r2SCAN predicts that FeN (iron mononitride) [#136] has a lead of the best altermagnetic order over the best other of -113.8 meV per magnetic atom.